C22H29BO4 (P1)
functional: r2SCAN+rVV10 shifted to the HSE06 gap
RI (long-wavelength limit): 1.69
high-frequency relative permittivity: 2.86
refractive index n (λ = 589 nm): 1.73
long-wavelength refractive-index anisotropy: 0.256
birefringence Δn at 589 nm: 0.307
Abbe number: 22

Ba2As2S5 (Pca21, No. 29)
functional: r2SCAN+rVV10 shifted to the HSE06 gap
RI (long-wavelength limit): 2.56
high-frequency relative permittivity: 6.54
refractive index n (λ = 589 nm): 2.98
long-wavelength refractive-index anisotropy: 0.074
birefringence Δn at 589 nm: 0.370
absorption threshold for vertical transitions at α = 1 μm⁻¹: 2.04 eV

RbTlCaCl4 (I4mm, No. 107)
functional: r2SCAN shifted to the HSE06 gap with spin–orbit coupling
RI (long-wavelength limit): 1.73
high-frequency relative permittivity: 2.98
refractive index n (λ = 589 nm): 1.76
long-wavelength refractive-index anisotropy: 0.037
birefringence Δn at 589 nm: 0.040
Abbe number: 29

K3Nb3O6(BO3)2 (P31m, No. 157)
functional: r2SCAN shifted to the HSE06 gap
RI (long-wavelength limit): 1.97
high-frequency relative permittivity: 3.88
refractive index n (λ = 589 nm): 2.03
long-wavelength refractive-index anisotropy: 0.004
birefringence Δn at 589 nm: 0.001
Abbe number: 23

ZrCl4 (Pca21, No. 29)
functional: r2SCAN+rVV10 shifted to the HSE06 gap
RI (long-wavelength limit): 1.91
high-frequency relative permittivity: 3.63
refractive index n (λ = 589 nm): 1.96
long-wavelength refractive-index anisotropy: 0.032
birefringence Δn at 589 nm: 0.037
Abbe number: 24

Cs6AuI2Br3 (C2/m, No. 12)
functional: r2SCAN+rVV10 shifted to the HSE06 gap
RI (long-wavelength limit): 1.74
high-frequency relative permittivity: 3.02
refractive index n (λ = 589 nm): 1.79
long-wavelength refractive-index anisotropy: 0.001
birefringence Δn at 589 nm: 0.002
Abbe number: 19

SnIrS (P21/c)
functional: r2SCAN shifted to the HSE06 gap
RI (long-wavelength limit): 3.95
high-frequency relative permittivity: 15.6
refractive index n (λ = 589 nm): 4.48
long-wavelength refractive-index anisotropy: 0.205
birefringence Δn at 589 nm: 0.318
absorption threshold for vertical transitions at α = 1 μm⁻¹: 1.30 eV

Ca2RuH6 (Fm-3m)
functional: r2SCAN shifted to the HSE06 gap
RI (long-wavelength limit): 2.07
high-frequency relative permittivity: 4.29
refractive index n (λ = 589 nm): 2.13
Abbe number: 27
absorption threshold for vertical transitions at α = 1 μm⁻¹: 4.52 eV
theoretical energy difference ΔE (absorption onset minus band gap): 0.62 eV

CrVMo2O6 (R3, No. 146)
functional: r2SCAN+U shifted to the HSE06 gap
RI (long-wavelength limit): 2.43
high-frequency relative permittivity: 5.92
refractive index n (λ = 589 nm): 2.76
long-wavelength refractive-index anisotropy: 0.118
birefringence Δn at 589 nm: 0.369
absorption threshold for vertical transitions at α = 1 μm⁻¹: 2.07 eV

RbAuI2Br2 (P21/c, No. 14)
functional: r2SCAN+rVV10 shifted to the HSE06 gap
RI (long-wavelength limit): 2.57
high-frequency relative permittivity: 6.63
refractive index n (λ = 589 nm): 2.47
long-wavelength refractive-index anisotropy: 0.326
birefringence Δn at 589 nm: 1.877
absorption threshold for vertical transitions at α = 1 μm⁻¹: 1.70 eV

CaAg2Se2 (P-3m1)
functional: r2SCAN shifted to the HSE06 gap
RI (long-wavelength limit): 2.63
high-frequency relative permittivity: 6.92
refractive index n (λ = 589 nm): 2.84
long-wavelength refractive-index anisotropy: 0.110
birefringence Δn at 589 nm: 0.162
absorption threshold for vertical transitions at α = 1 μm⁻¹: 1.57 eV

BaYCuCoO5 (P4mm)
functional: r2SCAN+U shifted to the HSE06 gap
RI (long-wavelength limit): 2.37
high-frequency relative permittivity: 5.60
refractive index n (λ = 589 nm): 2.66
long-wavelength refractive-index anisotropy: 0.183
birefringence Δn at 589 nm: 0.400
absorption threshold for vertical transitions at α = 1 μm⁻¹: 2.66 eV